| formula | symmetry | method | result |
|---|---|---|---|
| wurtzite ZnO | - | GGA-PBEsol | unit cell volume (4 atoms) 47.16 Å³ |
| ordered Ta1.5Nb0.5O5 | Amm2 | GGA-PBE | unit cell volume 494.5 Å³; number of atoms in the cell 28; volume per atom 17.66 Å³ |
| BaTi6Tc4Bi2 | P4/mmm | r²SCAN | unit-cell volume (Z = 1) 265.6 Å³; volume per atom 20.43 Å³ |
| CaSc2O4 | Pnma | r²SCAN | cell volume (Z = 4) 328.7 Å³ |
| Na2CdBr4 | Cmmm | SevenNet-l3i5 (machine-learned potential) | volume of the conventional unit cell 432.9 Å³; number of formula units Z 2; volume per atom 30.92 Å³ |
| Na2AlBO4 | I-4 | SevenNet-l3i5 (machine-learned potential) | unit-cell volume (16 atoms) 170.3 Å³ |
| Ga5AlN6 | P3m1 | AM05 | volume of the conventional unit cell (12 atoms) 136.1 Å³ |
| CaPb2MgO6 | R3 | r²SCAN | volume of the conventional unit cell (hexagonal axes, Z = 3) 396.3 Å³ |
| ScAl2N3 | Imm2 | r²SCAN | unit-cell volume 1697 Å³; number of formula units Z 26 |
| Cu4ZrSnSe6 | Cm | MACE-MPA-0 (machine-learned potential) | volume of the unit cell 573.1 Å³; number of formula units Z 2 |
| KLa2TaO6 | P2_1/c | GGA-PBEsol | volume of the conventional unit cell (Z = 2) 307.4 Å³ |
| Ca4SnTe5 | I4/mmm | r2SCAN+rVV10 | unit cell volume 640.8 Å³; number of formula units Z 2 |
| TaMoAuPt | Pmmm | r²SCAN | unit cell volume (4 atoms) 64.45 Å³; volume per atom 16.11 Å³ |
| 4H-SiC | P63mc | HSE | cell volume V (8 atoms) 82.09 Å³ |
| GeBiTe3 | P-31m | MACE-MPA-0+D3(BJ) (machine-learned potential) | unit cell volume 323.7 Å³; number of atoms in the cell 10; volume per atom 32.37 Å³ |
| PbIn2Se4 | Pnma | r2SCAN+rVV10 | conventional cell volume (28 atoms) 708.7 Å³ |